Ag3OF2 (space group C2/m) by DFT-r2SCAN => energy above the ground-state hull 44 meV/atom, crystal binding energy relative to isolated atoms 2.98 eV/atom, density ρ 7.41 g/cc
VCa2SrCl8 (space group P2/m) by r2SCAN+U+rVV10 => energy above the ground-state hull 50 meV/atom, density ρ 2.61 g/cc